First-principles data

[DFT-r2SCAN] Sr4CaPd2 (space group Ima2, #46): V_zz at the Ca nucleus = 1.68 ×10²¹ V/m², Ca-site field-gradient asymmetry parameter = 0.03, abs(C_Q) for Ca = 1.66 MHz, highest Ca NQR frequency = 0.355 MHz
[DFT-r2SCAN] orthorhombic LiInS2: bulk modulus K = 40 GPa